DFT results

crystal & space group & theory & hyperbolic spectral bandwidth Δ(ħω) [eV] & average interband ε₂ between 800 and 2500 nm \\
\hline
La2IrGa2 & C2/m & DFT-r2SCAN & 0.00 & 37 \\